Simulation summary

SevenNet-0 (machine-learned potential) run on Zn2SiO4 in I-42d finished: unit cell volume = 331.2 Å³, number of atoms in the cell = 28
PBEsol run on Mn2Ni4CdSi in R-3m, #166 finished: unit cell volume (hexagonal axes, Z = 3) = 289.7 Å³